Simulation summary

crystal	space group	functional	result
Ti4Co	I4/m	r²SCAN	16 component of the elastic stiffness tensor in Voigt notation 22.6 GPa
Ba2CrO5	C2/m	r²SCAN	principal component of the electric field gradient at the chromium site -0.90 ×10²¹ V/m²; ηQ(Cr) 0.35; magnitude of e²qQ/h at the Cr site 3.25 MHz; Cr NQR frequency ν_NQR (highest line) 1.66 MHz
Rh2InP	Pmmn	r²SCAN	bare conduction-electron plasma energy Ep 5.26 eV; smallest eigenvalue of the unscreened plasma frequency tensor 4.17 eV; ħω of the lowest plasmon 19.16 eV; −ε1/ε2 at 633 nm 0.01; opaque-surface solar absorptance α_sol 45 %
La2MgBi	P4/mmm	r²SCAN+rVV10	unsigned on-site spin magnetic moment (La, w/ SOC) 0.25 μ_B